Calculated properties

* nickel manganese fluoride NiMnF₆ (space group R3̄), at T = 600 K: r2SCAN+U phonon frequency below which 50% of the heat is carried for a grain size of 100 nm 78 1/cm, phonon frequency below which 90% of the heat is carried for a grain size of 100 nm 211 1/cm
* yttrium tungsten nitride YWN₃ (space group C2/c), at T = 300 K: r²SCAN phonon frequency below which 50% of the heat is carried for a grain size of 100 nm 68 1/cm, phonon frequency below which 90% of the heat is carried for a grain size of 100 nm 173 1/cm